Q: What does DFT (r2SCAN) give for Ta2MoPt5 (space group Cmmm)?
A: The volume of the conventional unit cell is 250.0 Å³ and the number of atoms in the cell is 16.

Task: estimate the r²SCAN+rVV10 result for FeSi4P4 (space group #1).
Answer: volume of the conventional unit cell (Z = 1) 142.3 Å³